Task: estimate the DFT (PBEsol) result for WIr2Pd (P-6m2) (under +0.75% of biaxial strain in the (0001) plane).
Answer: density of states within about 0.4 eV of the Fermi level 0.767 states/eV per atom